First-principles data

GdScSi (gadolinium scandium silicide) (I4/mmm, tetragonal) by r²SCAN => bulk modulus B 76 GPa
lithium iodide (P6_3/mmc, hexagonal) by HSE06+D3(BJ) => theoretical min. direct gap 5.523 eV, G_Hill 17.20 GPa, aggregate Young's modulus Y (VRH) 42.47 GPa, νH 0.235, vL (polycrystal) 3.287 km s⁻¹, S-wave velocity of the polycrystalline material 1.935 km s⁻¹ [experimental value: LiI (Fm-3m): longitudinal speed of sound = 2.85 km/s (298 K); LiI (NaCl structure, Fm-3m): band gap = 6.1 eV, shear modulus = 10.89 GPa (polycrystal, 298 K, Voigt-Reuss-Hill average of single-crystal constants, from single-crystal elastic constants), Young's modulus = 27.45 GPa (polycrystal, 298 K, Voigt-Reuss-Hill average of single-crystal constants, from single-crystal elastic constants), Poisson's ratio = 0.262 (polycrystal, 298 K, Voigt-Reuss-Hill average of single-crystal constants, from single-crystal elastic constants), transverse speed of sound = 1.609 km/s (polycrystal, derived from elastic constants and density, VRH average)]
CsAgNpS3 (cesium silver neptunium sulfide) (Cmcm, orthorhombic) by Boltzmann equation in r2SCAN+rVV10 (remark: without scattering by spins) => r2SCAN Boltzmann-transport lattice thermal conductivity anisotropy (highest/lowest direction) at 300 K 3.89, minimum over directions of the lattice thermal conductivity κl at 300 K from r2SCAN Boltzmann transport 1.01 W/m·K, direction-averaged lattice thermal conductivity κL at 300 K from dispersion-corrected r2SCAN 2.57 W/m·K
crednerite (CuMnO2), at 600 K by r2SCAN+U => third-order anharmonic force in classically sampled thermal configurations as a percent of the harmonic force 26, percentage contribution of four-phonon processes to the scattering of heat-carrying phonons 22, wave-like tunneling share of κL in percent 2
lanthanum metaphosphate (C222_1, orthorhombic) by r²SCAN => most intense Raman peak 1194 cm-1, area % of the strongest Raman peak 17, scattering efficiency of the strongest Raman line 38 ×10⁻⁹ per cm per sr, sum of the scattering efficiencies of all Raman lines 220 ×10⁻⁹ per cm per sr, directionally averaged high-frequency permittivity 2.65
La2ScIr4As3 (lanthanum scandium iridium arsenide) (P-4m2, tetragonal) by r²SCAN => Fermi-level density of states 0.45 per eV per atom
intermetallic Mg4PdZn (I422, tetragonal) by r²SCAN => spectral extent of optical hyperbolicity 0.00 eV, average interband ε₂ between 800 and 2500 nm 49
AgCu2TaSe4 (silver copper tantalum selenide) (P-42m, tetragonal), vanadium replacing tantalum, in the growth that favours it most by r2SCAN+rVV10 with HSE06 band edges => formation energy ΔEf with the Fermi level at the center of the bandgap 0.24 eV
intermetallic Fe4Ni, (10-11) film, about 8 Å thick ({733} on the underlying cubic axes), with Mn for the outermost Fe by r²SCAN => WF 4.06 eV
La2Ti2SiO9 (C2/m), Si on Ti's site, site 4g at 0 0.24 0, in the growth that favours it most by r2SCAN with HSE06 band edges => formation energy ΔEf with the Fermi level at the center of the bandgap 0.41 eV
Cr(C3H6O)2(SCN)2 (P-1, triclinic) by r2SCAN+rVV10 => avg. spin mag. moment per Cr (own + induced) 4 μB
GaAlN2 (Pmc21), electrons by HSE06 + SOC => (PF/τ)_max (300 K) 2.1 ×10¹⁰ W/(m K² s), (PF/τ)_max (600 K) 5.8 ×10¹⁰ W/(m K² s), (PF/τ)_max (900 K) 10 ×10¹⁰ W/(m K² s)
intermetallic Mg2Pd5Pt5 (C2/m, monoclinic) by r²SCAN => enthalpy of formation -0.35 eV per atom
Ga2TaNb3O12 (gallium tantalum niobium oxide) (C2/m, monoclinic) by r²SCAN => net spin moment 0.00 μB/atom
TiSi/Si(001) Schottky junction, with Zn segregated at the interface by r²SCAN => energy per unit interface area 1.51 J m⁻²
intermetallic CaAl (Cmcm, orthorhombic) by r²SCAN => lightness (L*) 81, a* 0.00, CIE 1976 b* coordinate 4, C*ab 4
Pm2NpN4 (promethium neptunium nitride) (Pbam, orthorhombic) by r²SCAN => shortest Np–N distance 2.01 Å, shortest Pm–N distance 2.43 Å
MnAs2Se4 (C2/m) by r2SCAN+rVV10 => effective mass of electrons along the crystallographic b axis 0.14 m_e, conduction-band effective mass at 3° from [10−1] 0.53 m_e, conduction-band effective mass at 5° from [101] 2.9 m_e
LaPaO4 (lanthanum protactinium oxide) (P4/mmm, tetragonal) by r²SCAN => enthalpy of formation -3.96 eV per atom
SiO2(10-11) (P3_221) with an OsSi(100) (P2_13) overlayer, lattice match 4 by r2SCAN+rVV10 with HSE06 band edges => hole barrier from the film into the substrate 4.10 eV, electron barrier from the substrate into the film -2.97 eV
lead-zinc melilite (Pb2ZnSi2O7) by r²SCAN => rigidity modulus 38 GPa, elastic modulus 98 GPa
CsBa2Ta3O10 (cesium barium tantalum oxide) (P4/mmm, tetragonal) by r²SCAN => ΔE_hull 0.0 meV atom⁻¹, cohesive energy Ec 6.74 eV per atom, density 7.38 g/cm³, energy of formation including the spin-orbit interaction -3.169 eV per atom
Ge2B2O5 (P1, triclinic) by r²SCAN (remark: signs depend on the cell's orientation) => piezoelectric stress constant (e31) -0.11 C m⁻², piezoelectric stress constant (e32) -0.34 C m⁻², piezoelectric stress constant (e33) 0.11 C m⁻², piezoelectric stress constant (e34) 0.12 C m⁻², piezoelectric stress constant (e35) -0.35 C m⁻², piezoelectric stress constant (e36) -0.21 C m⁻²
cesium praseodymium sulfate (Pnna, orthorhombic) by r²SCAN => energy offset between the first and second valence bands 0.00 eV
LaScCu2O2Te2 (P4mm), on the lattice of YScCu2O2Te2 by r²SCAN => lowest zone-centre optic mode frequency (negative when imaginary) 53.33 cm-1
intermetallic V3Co7 (C2/m, monoclinic), +1% biaxial strain in the (100) plane by MEAM (force field) => mean atomic volume 11.4 Å3/atom
ZrSbS4 (C2/m) by r2SCAN+rVV10 => average atomic basin volume of zirconium from Bader analysis 12.5 Å³, average atomic basin volume of antimony from Bader analysis 16.8 Å³, average atomic basin volume of sulfur from Bader analysis 27.8 Å³
Si0.89B0.06Al0.05O0.87N0.71 glass by r2SCAN+rVV10 (remark: a learned potential made the glass) => mean Born effective charge (BEC) on aluminum atoms 2.74 e, mean Born effective charge (BEC) on boron atoms 2.02 e, mean Born effective charge (BEC) on nitrogen atoms -2.16 e, mean Born effective charge (BEC) on oxygen atoms -1.81 e, mean Born effective charge (BEC) on silicon atoms 3.21 e
La3Cu3MnO7 (lanthanum copper manganese oxide) (R3m, rhombohedral) by r2SCAN+U => max. atomic moment 3.97 μB, magnetic polarization J 0.00 T, energy by which FM order is favored over the best competing order -20.5 meV per magnetic atom
K3I2Br (P-3m1) by r²SCAN => enthalpy of formation -1.80 eV per atom
pyrite platinum diphosphide, vacancy on the platinum sublattice (V_Pt), in the growth that favours it most by r2SCAN with HSE06 band edges (remark: further charges may be stable) => formation energy ΔEf with the Fermi level at the center of the bandgap 4.47 eV
BaSr3F8 (barium strontium fluoride) (Pm-3m, cubic), sulfur replacing fluorine (S_F) by r2SCAN with HSE06 band edges (remark: further charges may be stable) => E(3+/2+) - E_VBM 2.22 eV, E_CBM - E(3+/2+) 6.40 eV, E(2+/1+) - E_VBM 2.75 eV, E_CBM - E(2+/1+) 5.87 eV, E(1+/0) - E_VBM 3.22 eV, E_CBM - E(1+/0) 5.40 eV